DFT results

r2SCAN gives CaTa2O3(PO4)2 in C2/c a field gradient Vzz (Ca) of 2.04 ×10²¹ V/m², a field gradient's asymmetry (Ca) of 0.13, a quadrupole coupling size (Ca) of 2.02 MHz, a highest NQR line (Ca) of 0.431 MHz, a field gradient Vzz (Ta) of 10.8 ×10²¹ V/m² and a field gradient's asymmetry (Ta) of 0.79.